First-principles data

## CsMnF4 (space group P4/n)
r²SCAN+U results
magnetisation μ0M: 0.46 T

## ZrMnSi (space group P-62m)
r2SCAN results
magnetisation μ0M: 0.64 T
spin polarisation at the Fermi level: 46 %

## Br6Cs2HgNb (space group R-3m)
r²SCAN+rVV10 results
magnetisation μ0M: 0.028 T

## Gd2Cu2In (space group P4/mbm)
r2SCAN results
magnetisation μ0M: 1.65 T
spin polarisation at the Fermi level: 3 %

## PbMgCrCl6 (space group Cc)
r²SCAN+U+rVV10 results
magnetisation μ0M: 0.21 T

## Fe3NiRh2 (space group Cmmm)
r2SCAN results
magnetisation μ0M: 1.89 T
spin polarisation at the Fermi level: -75 %

## C20H34N2NiO10 (space group P-1)
r²SCAN+rVV10 results
magnetisation μ0M: 0.045 T

## BaCa3Zn3 (space group R-3m)
r2SCAN results
magnetisation μ0M: 0.015 T
spin polarisation at the Fermi level: 9 %

## C18H12CuN2O2 (space group P21/c)
r²SCAN+rVV10 results
magnetisation μ0M: 0.036 T

## ScTiCoNi (space group F-43m)
r2SCAN results
magnetisation μ0M: 0.31 T
spin polarisation at the Fermi level: -17 %

## AgNi4Pt5 (space group P4/mmm)
r2SCAN results
magnetisation μ0M: 0.46 T
spin polarisation at the Fermi level: -57 %

## CrMg30MnO32 (space group P4/mmm)
r²SCAN+U results
magnetisation μ0M: 0.17 T